When bismuth-IV (+1.5% uniaxial strain along [001]) is calculated with HSE06, the density of states within about 0.2 eV of the Fermi level is 0.480 states/eV per atom and the uniaxial stress, positive in tension is 1.030 GPa. When RuPd2NiSi4 [Pm] (+1% uniaxial strain along [010], other dimensions held) is calculated with PBEsol, the density of states within about 0.2 eV of the Fermi level is 0.244 states/eV per atom, the energy relative to the unstrained cell is 0.926 meV/atom and the uniaxial stress, positive in tension is 2.105 GPa. We ran revTPSS on CoPtSi [F-43m] and found that its density of states within about 0.2 eV of the Fermi level is 0.459 states/eV per atom and its mean Fermi velocity is 6.294 10⁵ m/s. When Os3Ge [Pm-3m] is calculated with LDA, the density of states within about 0.2 eV of the Fermi level is 1.752 states/eV per atom, the mean Fermi velocity is 2.887 10⁵ m/s and the largest spin moment on one atom is 0.000 μB. We ran vdW-DF3-opt1 on mercuric sulfide (HgS) [P6_3/mmc] and found that its density of states within about 0.2 eV of the Fermi level is 0.275 states/eV per atom, its mean Fermi velocity is 4.183 10⁵ m/s and its energy relative to the P3221 structure is 206.2 meV/atom. We ran rVV10 on Nb2Se [P4/nmm] (+2% biaxial strain in the (001) plane, other dimensions held) and found that its density of states within about 0.2 eV of the Fermi level is 0.656 states/eV per atom, its energy relative to the unstrained cell is 15.18 meV/atom and its mean in-plane stress, positive in tension is 5.900 GPa. We ran LDA on LaZn2InGe [Imm2] and found that its density of states within about 0.2 eV of the Fermi level is 0.365 states/eV per atom. When Nb3RuMo4 [P4/mmm] is calculated with r2SCAN, the density of states within about 0.2 eV of the Fermi level is 0.873 states/eV per atom, the shear modulus (Hill average) is 74.44 GPa, the Young's modulus (Hill average) is 202.2 GPa, the elastic constant C11 is 350.8 GPa, the elastic constant C12 is 192.4 GPa and the elastic constant C13 is 170.1 GPa. When Cu2MnGaSe4 [I-42m] is calculated with v2-sregTM, the density of states within about 0.2 eV of the Fermi level is 0.334 states/eV per atom, the spin polarisation near the Fermi level is 97.51 % and the largest spin moment on one atom is 3.963 μB. We ran PBEsol on In2GaN2As [P3m1] (+3% shear strain between [1-100] and [11-20]) and found that its density of states within about 0.2 eV of the Fermi level is 0.095 states/eV per atom, its energy relative to the unstrained cell is 2.597 meV/atom and its shear stress is 1.509 GPa. When La2PSe [P4/mmm] (on the lattice of La2AsSe) is calculated with LDA, the density of states within about 0.2 eV of the Fermi level is 0.339 states/eV per atom and the mean Fermi velocity is 7.609 10⁵ m/s. When CoPdNi4 [P3m1] (-1.2% uniaxial strain along [11-20]) is calculated with r2SCAN+rVV10, the density of states within about 0.2 eV of the Fermi level is 1.123 states/eV per atom, the spin polarisation near the Fermi level is -72.65 % and the largest spin moment on one atom is 2.015 μB. We ran PBEsol on BaCo6As2 [P4/mmm] (+2.4% biaxial strain in the (001) plane, other dimensions held) and found that its density of states within about 0.2 eV of the Fermi level is 1.115 states/eV per atom, its spin polarisation near the Fermi level is -34.08 %, its largest spin moment on one atom is 1.795 μB and its mean in-plane stress, positive in tension is 4.308 GPa. When Co3AlNi2 [P3m1] is calculated with r2SCAN+rVV10, the density of states within about 0.2 eV of the Fermi level is 0.784 states/eV per atom, the spin polarisation near the Fermi level is -58.63 % and the largest spin moment on one atom is 1.959 μB. When Zr4Al (001) [I4/m] (6.4 Å film) is calculated with TM, the density of states within about 0.2 eV of the Fermi level is 1.187 states/eV per atom. When CaMg3Zn [P21/m] is calculated with HSE06, the density of states within about 0.2 eV of the Fermi level is 0.424 states/eV per atom. When TaRuCo [P63/mmc] is calculated with LDA (remark: doubtful: the average over energy may be far from the value at the Fermi level itself, and can even change the other way), the density of states within about 0.2 eV of the Fermi level is 0.663 states/eV per atom. When cobalt(II) telluride (CoTe) [I4/m] is calculated with r2SCAN, the density of states within about 0.2 eV of the Fermi level is 0.723 states/eV per atom. When Zr2Nb2CoIrSi4 [C222] is calculated with HSE12s, the density of states within about 0.2 eV of the Fermi level is 0.407 states/eV per atom, the spin polarisation near the Fermi level is 2.32 % and the largest spin moment on one atom is 2.035 μB. When Hf2Zr6ON [Fm-3m] is calculated with LDA, the density of states within about 0.2 eV of the Fermi level is 0.799 states/eV per atom. We ran HSE06 on Al3MoC4 [R-3m] and found that its density of states within about 0.2 eV of the Fermi level is 0.319 states/eV per atom. When CaSc2Rh3 [P4/mmm] is calculated with PBEsol, the density of states within about 0.2 eV of the Fermi level is 0.361 states/eV per atom, the shear modulus (Hill average) is 49.38 GPa, the Young's modulus (Hill average) is 129.8 GPa, the elastic constant C11 is 189.4 GPa, the elastic constant C12 is 80.66 GPa and the elastic constant C13 is 81.90 GPa. When ordered Ru2Ge0.5Si0.5 [P4/mmm] is calculated with rev-vdW-DF2, the density of states within about 0.2 eV of the Fermi level is 1.318 states/eV per atom. When fluorite-type PtSn2 [Fm-3m] is calculated with HSEsol, the density of states within about 0.2 eV of the Fermi level is 0.253 states/eV per atom and the mean Fermi velocity is 10.96 10⁵ m/s. We ran MS-PBEl on HfZrSe2Te2 [C2/m] and found that its density of states within about 0.2 eV of the Fermi level is 0.125 states/eV per atom. When CaYFe2O5 [P4/mmm] is calculated with HSE12s, the density of states within about 0.2 eV of the Fermi level is 0.030 states/eV per atom, the spin polarisation near the Fermi level is -100 % and the largest spin moment on one atom is 4.038 μB. We ran HSE06 on Sc4AuAg2Cd [R-3m] and found that its density of states within about 0.2 eV of the Fermi level is 0.535 states/eV per atom. When HfZr2STe5 [Cm] is calculated with r2SCAN+rVV10, the density of states within about 0.2 eV of the Fermi level is 0.177 states/eV per atom. We ran r2SCAN on Co3Ag3O4 [R-3m] (remark: not the ground state) and found that its density of states within about 0.2 eV of the Fermi level is 0.363 states/eV per atom, its spin polarisation near the Fermi level is -99.86 % and its largest spin moment on one atom is 2.220 μB. We ran MS1 on Ti3HfCN3 [P4mm] and found that its density of states within about 0.2 eV of the Fermi level is 0.357 states/eV per atom. We ran PBEsol on NbRu3 [P6_3/mmc] and found that its density of states within about 0.2 eV of the Fermi level is 1.347 states/eV per atom. When the (001) surface plane of aluminum (Al) [P4_132] (10.4 Å film) is calculated with HSE06, the density of states within about 0.2 eV of the Fermi level is 0.360 states/eV per atom.